{"compound": "Mg₂SiTe₄", "space_group": "I4̄2m, tetragonal", "method": "DFT-r2SCAN", "calculated density [g/cc]": 4.010, "average nearest-neighbor distance [Å]": 2.602, "a-axis length [Å]": 6.636, "c-axis length [Å]": 11.04, "mean Te NN distance [Å]": 2.521}
{"compound": "(102̄)-oriented C₁₄H₂₀CuN₄O₁₂Zn surface", "space_group": "P1̄, triclinic", "system": "outermost layer half a layer of H₄O₂, subsurface HO", "method": "r2SCAN+rVV10", "Δz of surface H (positive away from the slab center) [Å]": -0.08, "Δz of surface O (positive away from the slab center) [Å]": -0.06}
{"compound": "Y₃InSe₂", "space_group": "Immm, orthorhombic", "method": "r2SCAN+rVV10", "per-atom electron population of the occupied Se(4p) states": 4.6, "occupied Se 4p band center relative to the Fermi level [eV]": -4.66}
{"compound": "Cu₂ZnIn₂S₅", "space_group": "Cm, monoclinic", "method": "DFT-r2SCAN", "vib. free energy (50 K) [meV per atom]": 35, "vib. free energy (100 K) [meV per atom]": 31, "vib. free energy (200 K) [meV per atom]": 12, "vib. free energy (298 K) [meV per atom]": -17, "vib. free energy (600 K) [meV per atom]": -147, "vib. free energy (1000 K) [meV per atom]": -380}
{"compound": "BaMn₂Ge₄As₃", "space_group": "Amm2, orthorhombic", "method": "DFT-r2SCAN", "formation energy [eV per atom]": -0.35}
{"compound": "higher manganese silicide Mn₄Si₇", "method": "TM", "remark": "doubtful: the cell isn't fully relaxed", "directionally averaged hole effective mass (harmonic mean) [m_e]": 1.963}
{"compound": "KCrP2Se3S4", "space_group": "C2", "method": "r2SCAN+rVV10", "magnetization M [μB/atom]": 0.00}
{"compound": "Sr₂Ti₂SbAsOF₂", "space_group": "I4mm, tetragonal", "method": "r2SCAN shifted to the HSE06 gap", "computed blueshift of the absorption onset from the bandgap [eV]": 0.18, "photon energy at which the direct absorption coefficient reaches 10 μm⁻¹ [eV]": 0.60, "direct optical absorption coefficient α at λ = 589 nm [per μm]": 17, "ideal solar cell efficiency η (thickness L = 0.5 μm, direct absorption) [%]": 6.1}
{"compound": "Y₂ZnMnO₆", "space_group": "P2₁/c, monoclinic", "method": "r2SCAN+U", "closest Mn–O contact distance [Å]": 1.90, "closest Zn–O contact distance [Å]": 2.05, "closest Y–O contact distance [Å]": 2.24}
{"compound": "SrZnOTe", "space_group": "P6₃mc, hexagonal", "method": "DFT-PBEsol", "stiffness matrix element C13 [GPa]": 27.34, "stiffness matrix element C33 [GPa]": 70.94, "stiffness matrix element C44 [GPa]": 22.58, "Voigt-Reuss-Hill Poisson ratio ν_VRH": 0.288, "longitudinal sound velocity vl (polycrystalline) [km s⁻¹]": 3.981, "polycrystalline shear wave velocity [km s⁻¹]": 2.173}
{"compound": "MgHgSe2", "space_group": "P3m1", "system": "electrons", "method": "HSE06+SOC", "thermoelectric power at 900 K and a carrier density of 1e+18 cm⁻³ [uV/K]": -358, "thermoelectric power at 900 K and a carrier density of 1e+19 cm⁻³ [uV/K]": -177}
{"compound": "Mg9Pd11Ga4", "space_group": "Cmmm", "method": "DFT-r2SCAN", "Fermi-level DOS projected onto Pd 4d orbitals (per eV per Pd atom)": 0.16, "Fermi-level DOS projected onto Ga 4s orbitals (per eV per Ga atom)": 0.067, "Fermi-level DOS projected onto Ga 4p orbitals (per eV per Ga atom)": 0.35}
{"compound": "La₃PtIn₃Ge₂", "space_group": "P6̄2m, hexagonal", "method": "DFT-r2SCAN", "ωp [eV]": 2.84, "root-mean-square Fermi velocity [×10⁵ m/s]": 4.09, "bulk resistivity × electron mean free path [×10⁻¹⁶ Ω m²]": 26.0, "minimum plasma energy ħω_p [eV]": 2.74, "plasma frequency along the direction where it is highest [eV]": 3.02, "resistivity × MFP along the best axis [×10⁻¹⁶ Ω m²]": 21.2}
{"compound": "TlFeBr₃", "space_group": "Pnma, orthorhombic", "method": "r2SCAN+U+rVV10", "per-atom electron population of the occupied Tl(6s) states": 1.9, "band center ε_6s − E_VBM of occupied Tl states [eV]": -3.56, "per-atom electron population of the occupied Tl(6p) states": 0.9, "per-atom electron population of the occupied Fe(3d) states": 6.2, "band center ε_3d − E_VBM of occupied Fe states [eV]": -3.68, "per-atom electron population of the occupied Br(4p) states": 5.5}
{"compound": "C₅H₇Br₂ClN₂O", "space_group": "P2₁/c, monoclinic", "method": "r2SCAN+rVV10", "me* [m_e]": 5.30}
{"compound": "BaIrAl2", "space_group": "R-3m", "method": "DFT-r2SCAN", "real part of the dielectric function at 633 nm": -2.2, "ε2 at 633 nm": 11}
{"compound": "SrC₂O₂N₂", "space_group": "R3c, rhombohedral", "system": "La at the Sr position (La_Sr), in equilibrium with the phases into which the crystal would decompose", "method": "r2SCAN with HSE06 band edges", "remark": "further charges may be stable", "formation energy in the +1 charge state with the Fermi level at the valence band maximum [eV]": -2.37}
{"compound": "Rh3PdSn2", "space_group": "Pmc21", "method": "DFT-r2SCAN", "mean Bader charge on rhodium atoms [e]": -0.45, "mean Bader charge on palladium atoms [e]": -0.32, "mean Bader charge on tin atoms [e]": 0.83}
{"compound": "BaYAuTe₃", "space_group": "P2₁/m, monoclinic", "method": "r2SCAN+rVV10", "m*_DOS (electrons) [m_e]": 0.47, "effective DOS Nc (T = 300 K) [per cm³]": 8.1e+18, "gap to the next-higher conduction band [eV]": 0.28, "effective mass (holes) [m_e]": 0.52, "hole DOS mass mdh [m_e]": 0.81, "effective DOS Nv (T = 300 K) [per cm³]": 1.8e+19}
{"compound": "Ag₂BiSbS₄", "space_group": "Imma, orthorhombic", "method": "DFT-r2SCAN", "bismuth electric field gradient (Vzz) [×10²¹ V/m²]": -3.66, "bismuth electric field gradient (EFG) asymmetry parameter": 0.27, "absolute value of eQV_zz/h at the bismuth nucleus [MHz]": 37.3, "highest zero-field quadrupole resonance frequency of the Bi nuclei [MHz]": 6.19, "antimony electric field gradient (Vzz) [×10²¹ V/m²]": -1.26, "antimony electric field gradient (EFG) asymmetry parameter": 0.32}
{"compound": "In₅As₃SO₂", "space_group": "Pmm2, orthorhombic", "method": "DFT-r2SCAN", "formation energy [eV per atom]": -0.66}
{"compound": "MnAl₂TiO₆", "space_group": "R3, rhombohedral", "system": "at 600 K", "method": "r2SCAN+U", "phonon thermal conductivity along the a axis [W/mK]": 5.0, "b-axis lattice thermal conductivity [W/mK]": 5.0, "lattice thermal conductivity κl in the c direction [W/mK]": 4.7}
{"compound": "cubic aluminum antimonide (110) on top of orthorhombic perovskite gadolinium orthogallate (001), coincidence cell 2", "method": "r2SCAN+rVV10", "ideal work of separation [J m⁻²]": 1.42, "minimum distance across the interface d_min [Å]": 1.74, "interfacial dipole [eV]": 0.699}
{"compound": "zinc-blende GaAs", "space_group": "F-43m", "system": "In on Ga's site next to Mg on Ga's site", "method": "DFT-HSE06", "complex binding energy (energy released on pairing) for In_Ga[0] + Mg_Ga[-1] ⇌ (In_Ga-Mg_Ga)[-1] [eV]": -0.01}